With r2SCAN, we obtain for triclinic Cd8HgMg7Te4Se12(131) (P1) a surface formation energy of 0.39 J m⁻². With r2SCAN+rVV10, we obtain for chalcopyrite ZnSiSb2(101) (remark: may be polar) a surface formation energy of 0.85 J m⁻². Calculations on tetragonal HgMgSi2As4(101) (I-4) with r2SCAN (remark: may be polar) yield a surface formation energy of 0.75 J m⁻². With r2SCAN, we obtain for the (110) surface of NaBa2Y3Ag3Te9 (Cmcm) a surface formation energy of 0.37 J m⁻². Calculations on orthorhombic thallium tetrathiophosphate(001) (Pnma) (top layer S, then 2 Tl) with r2SCAN+rVV10 yield a surface formation energy of 0.35 J m⁻². With HSE06, we obtain for tetragonal Fe2Sr2OSe2F2(100) (I4/mmm) (8.0 Å thick film) (remark: doubtful: it includes the strain energy of another functional's geometry) a surface formation energy of 0.96 J m⁻². With r2SCAN, we obtain for the (01-11) surface of Tl2TiF6 (P-3m1) (ending in 2 F over F) a surface formation energy of 0.17 J m⁻². With r2SCAN+rVV10, we obtain for orthorhombic CdLi4Te3(310) (C2221) a surface formation energy of 0.40 J m⁻². With HSE06, we obtain for hexagonal SnZr4C2Sb(11-20) (P-6m2) (5.1 Å thick film) (remark: doubtful: it includes the strain energy of another functional's geometry) a surface formation energy of 1.90 J m⁻². With LDA, we obtain for hexagonal dipotassium ditelluride(11-20) (P63/mmc) (8.3 Å thick film) (remark: doubtful: it includes the strain energy of another functional's geometry) a surface formation energy of 0.34 J m⁻². With EAM (force field), we obtain for cubic AuMoTi2(110) (Fm-3m) (6.7 Å thick film) a surface formation energy of 1.33 J m⁻². With r2SCAN+rVV10, we obtain for monoclinic ordered InTe0.75Se0.25(010) (P2/c) (top layer In2TeSe, then In2Te2) a surface formation energy of 0.45 J m⁻².